crystal & space group & case & functional & remark & formation energy with Fermi level in mid gap [eV] \\
\hline
CdIn$_{4}$P$_{4}$Se & #160 & Se vacancy (VSe), at the defect's most favorable μ limit & r2SCAN+rVV10 with HSE06 band edges & - & 1.29 \\
Cu$_{2}$CdGeTe$_{4}$ & #121 & Ni dopant on a Cu site (NiCu), at the defect's most favorable μ limit & r2SCAN+rVV10 with HSE06 band edges & further charges may be stable & 0.78 \\
huntite-type YAl$_{3}$(BO$_{3}$)$_{4}$ & - & Zr dopant on an Y site (ZrY), at the defect's most favorable μ limit & r2SCAN with HSE06 band edges & - & 0.46 \\
CuAlBr$_{4}$ & #112 & Ti dopant on an Al site (TiAl), in equilibrium with the host's decomposition products & r2SCAN+rVV10 with HSE06 band edges & - & 0.91 \\
SrCuSeF & P4/nmm & Sr vacancy, in the growth that favours it most & r2SCAN with HSE06 band edges & further charges may be stable & -0.02 \\
Sc$_{3}$In$_{3}$ZrSe$_{8}$ & #166 & Zr vacancy (VZr), at the defect's most favorable μ limit & r2SCAN+rVV10 with HSE06 band edges & further charges may be stable & 1.62 \\
ordered GeSe$_{0.875}$S$_{0.125}$ & #2 & S-on-Se antisite defect (SSe), most favourable growth environment for this defect, position 2i, (x, y, z) = (0.39, 0.41, 0.65) & r2SCAN+rVV10 with HSE06 band edges & - & 0.02 \\
CdGa$_{4}$As$_{4}$Se & #160 & Ga-on-Cd antisite defect (GaCd), at the defect's most favorable μ limit & r2SCAN with HSE06 band edges & - & -0.06 \\
zincospiroffite (Zn$_{2}$Te$_{3}$O$_{8}$) & - & Zn-on-Te antisite defect (ZnTe), 4e (0, 0.87, 0.25), under optimal growth conditions for forming this defect & r2SCAN with HSE06 band edges & further charges may be stable & 1.64 \\
Sr$_{4}$Hf$_{3}$SnO$_{12}$ & #2 & Sn vacancy (VSn), at the defect's most favorable μ limit & r2SCAN with HSE06 band edges & - & 1.73 \\
AgMgAsO$_{4}$ & #82 & Mo dopant on an As site (MoAs), in equilibrium with the host's decomposition products & r2SCAN with HSE06 band edges & further charges may be stable & 0.76 \\
Ag2ZrSe2O6F2 & Cmce & substitutional Tm on the Ag site, defect on 8d at 0.22, 0, 0, atomic chemical potentials from the phases the material would decompose to & r2SCAN with HSE06 band edges & further charges may be stable & 3.12 \\